DFT results

Task: estimate the EAM (force field) result for CoAl (P6/mmm).
Answer: volume of the conventional unit cell 97.39 Å³ and number of formula units Z 3

Task: estimate the rev-vdW-DF2 result for A15 Nb3Sb.
Answer: volume of the unit cell (Z = 2) 147.8 Å³ and volume per atom 18.47 Å³

Task: estimate the MACE-MPA-0 (machine-learned potential) result for As2GaIn4P3 (No. 160).
Answer: volume of the unit cell (hexagonal axes, 30 atoms) 803.4 Å³ and volume per atom 26.78 Å³

Q: What does DFT (r2SCAN) give for PtAl4Ge (P4/mmm)?
A: The conventional cell volume (6 atoms) is 106.8 Å³ and the volume per atom is 17.79 Å³.

Q: What does DFT (r2SCAN) give for V6Fe12Ga5Ge (Cmmm)?
A: The cell volume V is 580.8 Å³ and the number of formula units Z is 2.

Q: What does EAM (force field) give for Mo3W (No. 10)?
A: The cell volume V (4 atoms) is 63.00 Å³.

Task: estimate the DFT (r2SCAN) result for AgGeP3Si (No. 1).
Answer: unit-cell volume (6 atoms) 120.6 Å³

Task: estimate the DFT (r2SCAN) result for SrYCuCoO5 (P4mm).
Answer: unit cell volume 109.3 Å³ and number of atoms in the cell 9